compound; symmetry; case; functional; remark; ΔE relative to the FM-initialized calculation [meV per Fe atom]
Fe2Pd3Au; P4/mmm; spins alternating (100) planes; r2SCAN meta-GGA; doubtful: it includes the strain energy of another functional's geometry; 91.55